Computed values

[r2SCAN+rVV10] C9H7AgBF4N7 [P21/m]: field gradient Vzz (Ag) = -14.7 ×10²¹ V/m², field gradient's asymmetry (Ag) = 0.95, field gradient Vzz (B) = -0.109 ×10²¹ V/m², field gradient's asymmetry (B) = 0.08, quadrupole coupling size (B) = 0.107 MHz, highest NQR line (B) = 0.054 MHz
[r2SCAN+U+rVV10] CrF5 [P212121]: field gradient Vzz (Cr) = 4.43 ×10²¹ V/m², field gradient's asymmetry (Cr) = 0.42, quadrupole coupling size (Cr) = 16.1 MHz, highest NQR line (Cr) = 8.26 MHz
[r²SCAN] Mn8Nb3Ru [P3m1]: field gradient Vzz (Ru) = 2.45 ×10²¹ V/m², field gradient's asymmetry (Ru) = 0.21, quadrupole coupling size (Ru) = 27.2 MHz, highest NQR line (Ru) = 8.09 MHz
[r2SCAN+U+rVV10] Br4CrH [C2/c]: field gradient Vzz (Cr) = -0.53 ×10²¹ V/m², field gradient's asymmetry (Cr) = 0.13, quadrupole coupling size (Cr) = 1.91 MHz, highest NQR line (Cr) = 0.959 MHz, field gradient Vzz (H) = 0.47 ×10²¹ V/m², field gradient's asymmetry (H) = 0.06